Simulation summary

Crystal	Space group	Method	Result
WPd4Ag intermetallic	Pmmm, No. 47	r2SCAN	cell volume V 91.89 Å³; number of atoms in the cell 6
zirconium tin oxide Zr3SnO8	Pm-3m, No. 221	AM05	cell volume V (12 atoms) 131.0 Å³
α-MoSi2	I4/mmm	PBEsol	cell volume V (Z = 2) 79.88 Å³; volume per atom 13.31 Å³
cesium ytterbium chloride CsYbCl3	Pm-3m, No. 221	PBE	cell volume V (5 atoms) 164.4 Å³; volume per atom 32.89 Å³
CdSnAs2 (cadmium tin diarsenide)	Ama2, No. 40	PET-MAD-S 1.6 (machine-learned potential)	cell volume V (32 atoms) 911.2 Å³
Y-124 (Y-124)	-	r2SCAN, at 300 K with vibrations	cell volume V (30 atoms) 408.3 Å³
D022 WNi3	-	r2SCAN	cell volume V 92.69 Å³; number of atoms in the cell 8; volume per atom 11.59 Å³
CuCl2	P21/c	PBE+D3(BJ)	cell volume V 115.0 Å³; number of formula units Z 2